Simulation summary

ordered Cs0.5Rb2.5Bi (space group P3m1)
functional: r2SCAN+rVV10
nearest neighbours (Rb–Bi): 3.71 Å
nearest neighbours (Cs–Rb): 3.80 Å
nearest neighbours (Rb–Rb): 3.83 Å

Tl2PbHgBr6 (space group R3)
functional: r2SCAN+rVV10
nearest neighbours (Hg–Br): 2.76 Å
nearest neighbours (Pb–Br): 2.95 Å
nearest neighbours (Tl–Br): 3.29 Å

Fr4S4V (space group P4_2/nmc)
functional: r2SCAN+rVV10
nearest neighbours (V–S): 2.23 Å
nearest neighbours (Fr–S): 3.57 Å

F9FrHg3 (space group P6/mmm)
functional: DFT (r2SCAN)
nearest neighbours (Hg–F): 2.15 Å
nearest neighbours (Fr–F): 3.53 Å

GdLaO8V2 (space group I-4m2)
functional: DFT (r2SCAN)
nearest neighbours (V–O): 1.71 Å
nearest neighbours (Gd–O): 2.39 Å
nearest neighbours (La–O): 2.43 Å

ordered Ag2Te0.5S2.5 (space group I4/m)
functional: DFT (r2SCAN)
nearest neighbours (Ag–S): 2.62 Å
nearest neighbours (Te–S): 2.62 Å

MgAg9Al2 (space group P4/mmm)
functional: DFT (r2SCAN)
nearest neighbours (Ag–Al): 2.85 Å
nearest neighbours (Ag–Ag): 2.86 Å
nearest neighbours (Mg–Ag): 2.89 Å

CsLuSe2TeZn (space group Cmcm)
functional: r2SCAN+rVV10
nearest neighbours (Zn–Se): 2.43 Å
nearest neighbours (Zn–Te): 2.68 Å
nearest neighbours (Lu–Se): 2.82 Å
nearest neighbours (Cs–Se): 3.63 Å

Cl6CsInSn (space group P312)
functional: r2SCAN+rVV10
nearest neighbours (In–Cl): 2.53 Å
nearest neighbours (Sn–Cl): 2.84 Å
nearest neighbours (Cs–Cl): 3.43 Å

RuSb2U (space group P4/nmm)
functional: DFT (r2SCAN)
nearest neighbours (Ru–Sb): 2.66 Å
nearest neighbours (Sb–Sb): 3.11 Å
nearest neighbours (U–Ru): 3.14 Å

LaPdAuGe2 (space group P4/nmm)
functional: DFT (r2SCAN)
nearest neighbours (Pd–Ge): 2.46 Å
nearest neighbours (Au–Ge): 2.66 Å
nearest neighbours (La–Ge): 3.33 Å

B3FeNb (space group Cmcm)
functional: DFT (r2SCAN)
nearest neighbours (B–B): 1.77 Å
nearest neighbours (Fe–B): 2.08 Å
nearest neighbours (Nb–B): 2.39 Å

Pt7Si2Sr3 (space group R-3m)
functional: DFT (r2SCAN)
nearest neighbours (Pt–Si): 2.39 Å
nearest neighbours (Pt–Pt): 2.80 Å
nearest neighbours (Sr–Si): 3.27 Å
nearest neighbours (Sr–Pt): 3.32 Å

HfMgP4Sc2 (space group P2/m)
functional: DFT (r2SCAN)
nearest neighbours (Hf–P): 2.63 Å
nearest neighbours (Sc–P): 2.64 Å
nearest neighbours (Mg–P): 2.66 Å

AlDy (space group Pbcm)
functional: DFT (r2SCAN)
nearest neighbours (Al–Al): 2.71 Å
nearest neighbours (Dy–Al): 3.05 Å

Ni2SnZr2 (space group Cmmm)
functional: DFT (r2SCAN)
nearest neighbours (Ni–Ni): 2.45 Å
nearest neighbours (Ni–Sn): 2.58 Å
nearest neighbours (Zr–Ni): 2.70 Å

C6H8CdN10O2 (space group Fdd2)
functional: r2SCAN+rVV10
nearest neighbours (N–H): 1.04 Å
nearest neighbours (C–H): 1.09 Å
nearest neighbours (C–O): 1.23 Å
nearest neighbours (N–N): 1.29 Å
nearest neighbours (C–N): 1.33 Å
nearest neighbours (Cd–N): 2.25 Å

AlAu4Ga2Sr (space group R-3m)
functional: DFT (r2SCAN)
nearest neighbours (Au–Ga): 2.57 Å
nearest neighbours (Au–Al): 2.62 Å
nearest neighbours (Sr–Au): 3.32 Å

BaH2SeSr (space group Cmcm)
functional: DFT (r2SCAN)
nearest neighbours (Sr–H): 2.44 Å
nearest neighbours (Ba–H): 2.75 Å
nearest neighbours (Sr–Se): 3.07 Å

La2CuAg (space group Pmn21)
functional: DFT (r2SCAN)
nearest neighbours (Cu–Ag): 2.82 Å
nearest neighbours (La–Ag): 3.06 Å
nearest neighbours (La–Cu): 3.06 Å

FeV3 (space group Pm-3n)
functional: DFT (r2SCAN)
nearest neighbours (V–V): 2.32 Å
nearest neighbours (V–Fe): 2.59 Å

Ca3LaSe4 (space group I4/mmm)
functional: r2SCAN+rVV10
nearest neighbours (Ca–Se): 2.93 Å
nearest neighbours (La–Se): 2.98 Å

PPd6SiSr2 (space group R-3m)
functional: DFT (r2SCAN)
nearest neighbours (Pd–P): 2.34 Å
nearest neighbours (Pd–Si): 2.40 Å
nearest neighbours (Sr–Pd): 3.23 Å

C14H17IO3 (space group P-1)
functional: r2SCAN+rVV10
nearest neighbours (C–H): 1.08 Å
nearest neighbours (C–O): 1.21 Å
nearest neighbours (C–C): 1.34 Å
nearest neighbours (C–I): 2.11 Å